formula  space group  method  result
potassium gallium hydride  F-43m  DFT (r2SCAN)  unit cell volume 389.4 Å³; number of formula units Z 4
AuAsSe  P21/m  DFT (r2SCAN)  unit-cell volume (6 atoms) 125.1 Å³
Rb3CuZrS4  P21  DFT (r2SCAN)  unit cell volume 554.2 Å³; number of formula units Z 2; volume per atom 30.79 Å³
Ni3Cu7  C2/m  DFT-PBEsol  unit-cell volume (Z = 2) 219.9 Å³